{"compound": "tetragonal ZrO2", "method": "rMS-RPBEl", "unit cell volume (6 atoms) [Å³]": 69.60}
{"compound": "NbW5Mo6", "space_group": "Immm", "method": "PET-OMat-S (machine-learned potential)", "unit cell volume (24 atoms) [Å³]": 387.0, "volume per atom [Å³]": 16.13}
{"compound": "SnZrSr2O6", "space_group": "P4/mbm", "method": "PBE", "unit cell volume (Z = 2) [Å³]": 278.8, "volume per atom [Å³]": 13.94}
{"compound": "AuIn3", "space_group": "Immm", "method": "MACE-MPA-0 (machine-learned potential)", "unit cell volume (Z = 2) [Å³]": 202.7}
{"compound": "PdIn2Cu3Ag3Co3", "space_group": "P3m1", "method": "PBEsol", "unit cell volume [Å³]": 189.0, "number of atoms in the cell": 12}
{"compound": "ScCaTeSe", "space_group": "R3m", "method": "r²SCAN", "unit cell volume (hexagonal axes) [Å³]": 306.4, "number of formula units Z": 3}
{"compound": "LuMo5", "space_group": "P4/mmm", "method": "PBEsol", "unit cell volume [Å³]": 99.30, "number of formula units Z": 1}
{"compound": "NbAlO2Se2", "space_group": "Cmmm", "method": "PBEsol", "unit cell volume [Å³]": 182.9, "number of atoms in the cell": 12, "volume per atom [Å³]": 15.24}
{"compound": "InAgOS", "space_group": "R3m", "method": "MACE-MPA-0 (machine-learned potential)", "unit cell volume (hexagonal axes) [Å³]": 202.7, "number of atoms in the cell": 12}
{"compound": "VAu5", "space_group": "C2/m", "method": "r²SCAN", "unit cell volume (12 atoms) [Å³]": 206.5}
{"compound": "Sn10Nb2Cs5", "space_group": "Amm2", "method": "r²SCAN", "unit cell volume [Å³]": 1319, "number of formula units Z": 2}
{"compound": "Al12AuMg16", "space_group": "Cm", "method": "r²SCAN", "unit cell volume [Å³]": 1128, "number of atoms in the cell": 58}
{"compound": "VTlOF4", "space_group": "P4", "method": "r²SCAN", "unit cell volume [Å³]": 116.0, "number of formula units Z": 1}
{"compound": "WNb", "space_group": "Cmmm", "method": "r²SCAN", "unit cell volume [Å³]": 67.00, "number of atoms in the cell": 4, "volume per atom [Å³]": 16.75}
{"compound": "CuPt3", "space_group": "P4/mmm", "method": "PBEsol", "unit cell volume (Z = 1) [Å³]": 56.61, "volume per atom [Å³]": 14.15}
{"compound": "Cu7AgO4", "space_group": "C2/m", "method": "SevenNet-l3i5 (machine-learned potential)", "unit cell volume (Z = 2) [Å³]": 322.5}
{"compound": "CrWPt2", "space_group": "C2/m", "method": "PET-OMat-S (machine-learned potential)", "unit cell volume [Å³]": 118.5, "number of formula units Z": 2}
{"compound": "TiCr2Li3S6", "space_group": "C2/m", "method": "r²SCAN", "unit cell volume (24 atoms) [Å³]": 383.8, "volume per atom [Å³]": 15.99}
{"compound": "CaB6", "space_group": "Pm-3m", "method": "PBE", "unit cell volume (7 atoms) [Å³]": 71.21}
{"compound": "BeO", "space_group": "P4_2/mnm", "method": "r²SCAN", "unit cell volume (Z = 4) [Å³]": 56.88}
{"compound": "GaIn3PAs3", "space_group": "R3m", "method": "LDA", "unit cell volume (hexagonal axes, 24 atoms) [Å³]": 609.5}
{"compound": "FeF2", "space_group": "Pbca", "method": "r2SCAN+U", "unit cell volume (Z = 8) [Å³]": 266.4}
{"compound": "InAuSe2", "space_group": "P3m1", "method": "AM05", "unit cell volume (4 atoms) [Å³]": 112.1, "volume per atom [Å³]": 28.02}
{"compound": "MoSeS", "space_group": "R3m", "method": "HSE06+D3", "unit cell volume (hexagonal axes) [Å³]": 158.9, "number of formula units Z": 3, "volume per atom [Å³]": 17.66}
{"compound": "Ti2ScN", "space_group": "Cmmm", "method": "PET-MAD-S 1.6 (machine-learned potential)", "unit cell volume [Å³]": 120.0, "number of atoms in the cell": 8}
{"compound": "InAuO2", "space_group": "R-3m", "method": "PBEsol", "unit cell volume (hexagonal axes, Z = 3) [Å³]": 176.0}
{"compound": "HfLiNaF6", "space_group": "P312", "method": "PET-MAD-S 1.6 (machine-learned potential)", "unit cell volume [Å³]": 110.2, "number of atoms in the cell": 9}
{"compound": "CdHgTe2", "space_group": "Cm", "method": "LDA", "unit cell volume [Å³]": 534.4, "number of formula units Z": 4, "volume per atom [Å³]": 33.40}
{"compound": "ordered Zn0.75Hg0.25S", "space_group": "Amm2", "method": "r²SCAN", "unit cell volume (16 atoms) [Å³]": 354.3, "volume per atom [Å³]": 22.14}
{"compound": "SnPt3", "space_group": "P6_3/mmc", "method": "r²SCAN", "unit cell volume [Å³]": 391.9, "number of atoms in the cell": 24}
{"compound": "Ni6ZrSi6", "space_group": "P6/mmm", "method": "BLYP", "unit cell volume (13 atoms) [Å³]": 170.9}
{"compound": "K12Fe24O41", "space_group": "P-3m1", "method": "r2SCAN+U", "unit cell volume (77 atoms) [Å³]": 971.7, "volume per atom [Å³]": 12.62}